Simulation summary

bilayer with GaSe on top of SnSe<sub>2</sub> / HSE06 with r²SCAN's spin-orbit shift / theoretical lower sheet's gap 1.45 eV / theoretical upper sheet's gap 2.98 eV